| Compound | Space group | Case | Theory | Result | expt. |
|---|---|---|---|---|---|
| FeNi3B2 | Fmm2 | - | r2SCAN | hull distance 49 meV/atom; cohesive energy 5.40 eV per atom; electronic density of states at the Fermi level N(E<sub>F</sub>) 0.60 per eV per atom; unenhanced Sommerfeld coefficient γ 8.46 mJ/(mol K²); crystallographic density D<sub>x</sub> 8.04 g/cm^3 | - |
| Y<sub>4</sub>Pt<sub>9</sub>Al<sub>24</sub> | #2 | - | r2SCAN | hull distance 0.0 meV/atom; cohesive energy 5.15 eV per atom; electronic density of states at the Fermi level N(E<sub>F</sub>) 0.19 per eV per atom; unenhanced Sommerfeld coefficient γ 16.7 mJ/(mol K²); crystallographic density D<sub>x</sub> 7.31 g/cm^3; E<sub>form</sub> (SOC) -0.990 eV per atom | - |
| Mg<sub>3</sub>IrPd<sub>2</sub>Ga<sub>3</sub> | #189 | - | r2SCAN | hull distance 46 meV/atom; cohesive energy 3.78 eV per atom; electronic density of states at the Fermi level N(E<sub>F</sub>) 0.31 per eV per atom; unenhanced Sommerfeld coefficient γ 6.66 mJ/(mol K²); crystallographic density D<sub>x</sub> 7.90 g/cm^3; E<sub>form</sub> (SOC) -0.550 eV per atom | - |
| Ti2VAl2 | Amm2 | - | r2SCAN | hull distance 84 meV/atom; cohesive energy 4.54 eV per atom; electronic density of states at the Fermi level N(E<sub>F</sub>) 0.54 per eV per atom; unenhanced Sommerfeld coefficient γ 6.35 mJ/(mol K²); crystallographic density D<sub>x</sub> 4.27 g/cm^3 | - |
| SrAu2Ga2 | P4/nmm | - | r2SCAN | hull distance 0.0 meV/atom; cohesive energy 3.50 eV per atom; electronic density of states at the Fermi level N(E<sub>F</sub>) 0.41 per eV per atom; unenhanced Sommerfeld coefficient γ 4.85 mJ/(mol K²); crystallographic density D<sub>x</sub> 9.65 g/cm^3; E<sub>form</sub> (SOC) -0.658 eV per atom | - |
| RhPdO<sub>2</sub> delafossite | - | -2% uniaxial strain along [11-20] | PBEsol+DMFT | Sommerfeld parameter γ 1.720 mJ/(mol K²) | - |
| monoclinic Ba₆AgN₂ | C2/m, monoclinic | - | r2SCAN+rVV10 | hull distance 75 meV/atom; cohesive energy 3.31 eV per atom; electronic density of states at the Fermi level N(E<sub>F</sub>) 0.40 per eV per atom; unenhanced Sommerfeld coefficient γ 8.46 mJ/(mol K²); crystallographic density D<sub>x</sub> 4.25 g/cm^3 | - |
| SrCaAg<sub>2</sub> | #38 | - | r2SCAN | hull distance 12 meV/atom; cohesive energy 2.69 eV per atom; electronic density of states at the Fermi level N(E<sub>F</sub>) 0.62 per eV per atom; unenhanced Sommerfeld coefficient γ 5.88 mJ/(mol K²); crystallographic density D<sub>x</sub> 4.87 g/cm^3 | - |
| HfNBr | Pmmn | - | r2SCAN+rVV10 | isochoric molar heat capacity at 50 K 20.4 J/(mol K); isochoric molar heat capacity at 100 K 37.5 J/(mol K); isochoric molar heat capacity at 200 K 53.4 J/(mol K); isochoric molar heat capacity at 298 K 61.8 J/(mol K); isochoric molar heat capacity at 600 K 70.8 J/(mol K); isochoric molar heat capacity at 1000 K 73.2 J/(mol K) | - |
| FeCuAl2 | P4/mmm | - | r2SCAN | hull distance 0.0 meV/atom; cohesive energy 4.19 eV per atom; electronic density of states at the Fermi level N(E<sub>F</sub>) 0.27 per eV per atom; unenhanced Sommerfeld coefficient γ 2.52 mJ/(mol K²); crystallographic density D<sub>x</sub> 5.81 g/cm^3 | - |
| Zr<sub>4</sub>N | #64 | - | r2SCAN | hull distance 0.0 meV/atom; cohesive energy 6.34 eV per atom; electronic density of states at the Fermi level N(E<sub>F</sub>) 0.55 per eV per atom; unenhanced Sommerfeld coefficient γ 6.55 mJ/(mol K²); crystallographic density D<sub>x</sub> 6.44 g/cm^3 | - |
| ScNi<sub>6</sub>Si<sub>6</sub> | #191 | - | r2SCAN | hull distance 56 meV/atom; cohesive energy 5.16 eV per atom; electronic density of states at the Fermi level N(E<sub>F</sub>) 0.30 per eV per atom; unenhanced Sommerfeld coefficient γ 9.1 mJ/(mol K²); crystallographic density D<sub>x</sub> 6.00 g/cm^3 | - |
| AuCu3-type YTl3 | Pm-3m | - | r2SCAN | lowest zone-center optical phonon frequency (negative if imaginary) 58.11 cm^-1; α<sub>V</sub>/3 (300 K) 20.99 ppm/K; heat-capacity-weighted average of the mode Grüneisen parameters at 300 K 2.191; isobaric heat capacity at 300 K 104.12 J/(mol K); 298.15 K entropy 215.24 J/(mol K) | - |
| MgNi<sub>3</sub>(0001) slab | #194 | 8.2 Å film | PBEsol+DMFT | Sommerfeld parameter γ 54.24 mJ/(mol K²) | - |
| Ti<sub>3</sub>ZnIn<sub>2</sub> | #123 | - | PBEsol+DMFT | Sommerfeld parameter γ 22.866 mJ/(mol K²) | - |
| BiBr<sub>3</sub> | #12 | - | r2SCAN+rVV10 | vibrational entropy at 50 K 52.0 J/(mol K); vibrational entropy at 100 K 102.8 J/(mol K); vibrational entropy at 200 K 166.0 J/(mol K); vibrational entropy at 298 K 204.8 J/(mol K); vibrational entropy at 600 K 273.6 J/(mol K); vibrational entropy at 1000 K 324.4 J/(mol K) | BiBr3 (P21/c): standard entropy 190 J/(mol K) (298 K) |
| CaCu<sub>3</sub>Al<sub>5</sub> | #63 | - | r2SCAN | hull distance 75 meV/atom; cohesive energy 3.78 eV per atom; electronic density of states at the Fermi level N(E<sub>F</sub>) 0.30 per eV per atom; unenhanced Sommerfeld coefficient γ 6.39 mJ/(mol K²); crystallographic density D<sub>x</sub> 3.93 g/cm^3 | - |
| Ca<sub>2</sub>PtGe<sub>2</sub>Si | #69 | - | r2SCAN | hull distance 8 meV/atom; cohesive energy 4.53 eV per atom; electronic density of states at the Fermi level N(E<sub>F</sub>) 0.34 per eV per atom; unenhanced Sommerfeld coefficient γ 4.74 mJ/(mol K²); crystallographic density D<sub>x</sub> 5.74 g/cm^3; E<sub>form</sub> (SOC) -0.812 eV per atom | - |
| SrMg<sub>5</sub>Al<sub>2</sub> | #71 | - | r2SCAN | hull distance 34 meV/atom; cohesive energy 2.27 eV per atom; electronic density of states at the Fermi level N(E<sub>F</sub>) 0.37 per eV per atom; unenhanced Sommerfeld coefficient γ 6.88 mJ/(mol K²); crystallographic density D<sub>x</sub> 2.17 g/cm^3 | - |
| MgGeV<sub>2</sub>O<sub>8</sub> | #12 | - | a learned potential, harmonic, on a structure that the potential relaxed and DFT didn't | edge ratio ν<sub>high</sub>/ν<sub>low</sub> of the lowest-lying vibrational band gap predicted by an ML potential (1 for a gapless spectrum) 1.17; E<sub>ZP</sub> (ML potential) 80.7 meV/atom; S<sub>vib</sub> (298 K, MLIP) 190 J/(mol K) | - |
| PtNi<sub>6</sub>Au | #123 | - | PBEsol+DMFT | Sommerfeld parameter γ 101.60 mJ/(mol K²) | - |
| MgB<sub>7</sub> | #74 | - | r2SCAN | vibrational entropy at 50 K 1.6 J/(mol K); vibrational entropy at 100 K 8.8 J/(mol K); vibrational entropy at 200 K 32.0 J/(mol K); vibrational entropy at 298 K 62.4 J/(mol K); vibrational entropy at 600 K 155.2 J/(mol K); vibrational entropy at 1000 K 244.0 J/(mol K) | - |
| CaZn<sub>2</sub>Sn<sub>2</sub> | #11 | - | r2SCAN | hull distance 54 meV/atom; cohesive energy 2.63 eV per atom; electronic density of states at the Fermi level N(E<sub>F</sub>) 0.15 per eV per atom; unenhanced Sommerfeld coefficient γ 1.75 mJ/(mol K²); crystallographic density D<sub>x</sub> 5.84 g/cm^3; E<sub>form</sub> (SOC) -0.315 eV per atom | - |
| Sc<sub>4</sub>TiCd<sub>5</sub> | #123 | +0.5% biaxial strain in the (110) plane | PBEsol+DMFT | Sommerfeld parameter γ 29.24 mJ/(mol K²) | - |
| Au<sub>3</sub>Cd<sub>5</sub> | #140 | element: Au | PBEsol, harmonic, at constant volume | constant-volume heat capacity at 298 K (PBEsol, harmonic approximation) 196.0 J/(mol K) | - |
| ZrRhP | #11 | - | r2SCAN | hull distance 19 meV/atom; cohesive energy 6.22 eV per atom; electronic density of states at the Fermi level N(E<sub>F</sub>) 0.28 per eV per atom; unenhanced Sommerfeld coefficient γ 1.98 mJ/(mol K²); crystallographic density D<sub>x</sub> 8.13 g/cm^3 | - |
| B19 TiAu | Pmma | +1.5% biaxial strain in the (001) plane | PBEsol+DMFT | Sommerfeld parameter γ 16.320 mJ/(mol K²) | - |
| AgRhF6 | P21/c | - | r2SCAN | isochoric molar heat capacity at 50 K 43.2 J/(mol K); isochoric molar heat capacity at 100 K 88.0 J/(mol K); isochoric molar heat capacity at 200 K 141.6 J/(mol K); isochoric molar heat capacity at 298 K 166.4 J/(mol K); isochoric molar heat capacity at 600 K 189.6 J/(mol K); isochoric molar heat capacity at 1000 K 196.0 J/(mol K) | - |
| Rh<sub>2</sub>Zn<sub>3</sub> | #83 | - | r2SCAN | hull distance 8 meV/atom; cohesive energy 3.50 eV per atom; electronic density of states at the Fermi level N(E<sub>F</sub>) 0.22 per eV per atom; unenhanced Sommerfeld coefficient γ 2.55 mJ/(mol K²); crystallographic density D<sub>x</sub> 9.92 g/cm^3 | - |
| CaNi<sub>2</sub>O<sub>4</sub> | #13 | - | harmonic phonons (r2SCAN, with PBEsol+U's Born charges) | vibrational contribution to the entropy at 298 K using the r²SCAN functional 120.4 J/(mol K); harmonic heat capacity at 298 K by r2SCAN 133.0 J/(mol K); frequency of the top phonon branch at Γ at the r2SCAN level, ignoring LO-TO splitting 638 cm^-1; r2SCAN imaginary soft-mode frequency (most negative value, 0 if none) 0 cm^-1; min ω<sub>opt</sub>(Γ) (r2SCAN, < 0 if imaginary) 131 cm^-1; ⟨ω<sub>ph</sub>⟩ (r2SCAN) 365 cm^-1 | - |
| MoCoIr<sub>2</sub> | #40 | - | r2SCAN | hull distance 53 meV/atom; cohesive energy 6.37 eV per atom; electronic density of states at the Fermi level N(E<sub>F</sub>) 0.52 per eV per atom; unenhanced Sommerfeld coefficient γ 4.88 mJ/(mol K²); crystallographic density D<sub>x</sub> 16.39 g/cm^3; E<sub>form</sub> (SOC) -0.220 eV per atom | - |
| CsRbAu<sub>2</sub>Hg<sub>2</sub> | #164 | - | r2SCAN | hull distance 9 meV/atom; cohesive energy 1.84 eV per atom; electronic density of states at the Fermi level N(E<sub>F</sub>) 0.26 per eV per atom; unenhanced Sommerfeld coefficient γ 3.72 mJ/(mol K²); crystallographic density D<sub>x</sub> 8.25 g/cm^3; E<sub>form</sub> (SOC) -0.292 eV per atom | - |